DFT results

BaPdSn (space group P6₃/mmc) by MACE-MPA-0 (machine-learned potential) → conventional cell volume 188.7 Å³, number of atoms in the cell 6
Ti₃MoS₈ (space group P-6m2) by PBE+D3(BJ) → conventional cell volume (Z = 1) 215.9 Å³
Zr₃MnPd₄ (space group P4/mmm) by r2SCAN meta-GGA → conventional cell volume (8 atoms) 135.6 Å³, volume per atom 16.96 Å³
ordered W₀.₅Mo₀.₅Ge₀.₅Si₁.₅ (space group P4mm) by DFT-LDA → conventional cell volume (6 atoms) 80.90 Å³
SiO₂ (space group I-42d) by PBE0 → conventional cell volume 511.9 Å³, number of atoms in the cell 36, volume per atom 14.22 Å³
BaFCl (space group F-43m) by PET-OMAD-S (machine-learned potential) → conventional cell volume 317.6 Å³, number of formula units Z 4, volume per atom 26.46 Å³
Sr₁₀In₂N₃ (space group C2/m) by r2SCAN+rVV10 → conventional cell volume (60 atoms) 1840 Å³
Cs₃Ag₂Br (space group P4/mmm) by r2SCAN meta-GGA → conventional cell volume (Z = 1) 256.1 Å³
zinc blende GaP by GGA-PBEsol → conventional cell volume 160.7 Å³, number of formula units Z 4
GaTi2Te4 (space group C2/m) by r2SCAN+rVV10 → conventional cell volume (Z = 2) 377.3 Å³
AlGaN2 (space group Cm) by DFT-LDA → conventional cell volume (24 atoms) 256.6 Å³, volume per atom 10.69 Å³
LiNbO₃ (space group Pna2₁) by SevenNet-l3i5 (machine-learned potential) → conventional cell volume 227.0 Å³, number of formula units Z 4, volume per atom 11.35 Å³
PbAu2Se4 (space group I41/a) by DFT-LDA → conventional cell volume 655.3 Å³, number of formula units Z 4, volume per atom 23.40 Å³
CdAlCrO₄ (space group P4₁22) by r2SCAN+U → conventional cell volume (Z = 4) 306.3 Å³
ScAlO3 (space group Pmc21) by r2SCAN meta-GGA → conventional cell volume (10 atoms) 100.6 Å³
SnIrSSe3 (space group Pm) by rev-vdW-DF2 → conventional cell volume 133.1 Å³, number of formula units Z 1
GeSi4C5 (space group I-4) by PBE+D3(BJ) → conventional cell volume (20 atoms) 213.4 Å³, volume per atom 10.67 Å³
YHf₂TaO₈ (space group I-4m2) by MACE-MPA-0 (machine-learned potential) → conventional cell volume (24 atoms) 333.3 Å³
ordered RuGe₀.₂Si₀.₈ (space group P4/mmm) by r2SCAN meta-GGA → conventional cell volume 126.1 Å³, number of atoms in the cell 10
Sn₃SiO₈ (space group P3) by MACE-MPA-0+D3(BJ) (machine-learned potential) → conventional cell volume 258.4 Å³, number of formula units Z 1
In2Cu2Hf2Se5S (space group Pm) by r2SCAN meta-GGA → conventional cell volume 288.2 Å³, number of formula units Z 1
CoAl (space group P63/mmc) by GGA-PBEsol → conventional cell volume (4 atoms) 47.93 Å³
Be2Cd2STe3 (space group Pmm2) by GGA-PBEsol → conventional cell volume 202.5 Å³, number of formula units Z 1, volume per atom 25.31 Å³
W₂In₂BC (space group Amm2) by PET-MAD-S 1.6 (machine-learned potential) → conventional cell volume (12 atoms) 175.2 Å³, volume per atom 14.60 Å³
Li₄FeF₇ (space group F-43m) by SevenNet-0 (machine-learned potential) → conventional cell volume 603.4 Å³, number of formula units Z 4, volume per atom 12.57 Å³
RbRhP (space group P4/nmm) by r2SCAN+rVV10 → conventional cell volume (Z = 2) 171.2 Å³
Mg₂PbAsBr₃ (space group P4/mmm) by GGA-PBE → conventional cell volume (Z = 1) 202.5 Å³, volume per atom 28.93 Å³
Ge₂N₂O (space group Imm2) by GGA-PBEsol → conventional cell volume 138.3 Å³, number of atoms in the cell 10
NbRu₄Ge₃ (space group I4/mmm) by PET-OMat-S (machine-learned potential) → conventional cell volume 233.0 Å³, number of atoms in the cell 16
MgCuAs (space group F-43m) by r2SCAN meta-GGA → conventional cell volume (12 atoms) 202.2 Å³, volume per atom 16.85 Å³
TiOsSi (space group Ima2) by r2SCAN meta-GGA → conventional cell volume 512.3 Å³, number of atoms in the cell 36, volume per atom 14.23 Å³
Au₅Al (space group P4/mmm) by r2SCAN meta-GGA → conventional cell volume (6 atoms) 103.0 Å³